Calculated properties

With r²SCAN, we obtain for HfTi<sub>3</sub>Nb (P-1) an average Bader charge of Hf of -0.13 e, an average Bader charge of Ti of 0.29 e and an average Bader charge of Nb of -0.74 e.
With r²SCAN, we obtain for TiTa<sub>3</sub>V<sub>8</sub> (P3m1) an average Bader charge of Ti of 1.22 e, an average Bader charge of Ta of 0.10 e and an average Bader charge of V of -0.19 e.
With r²SCAN, we obtain for Y<sub>3</sub>Cu<sub>2</sub>Al<sub>7</sub> (R-3m) an average Bader charge of Y of 1.46 e, an average Bader charge of Cu of -1.88 e and an average Bader charge of Al of -0.09 e.
Calculations on MnAl<sub>2</sub>I<sub>6</sub>Br<sub>2</sub> (C2/m) with r²SCAN+U+rVV10 yield an average Bader charge of Mn of 1.22 e, an average Bader charge of Al of 2.24 e, an average Bader charge of I of -0.69 e and an average Bader charge of Br of -0.79 e.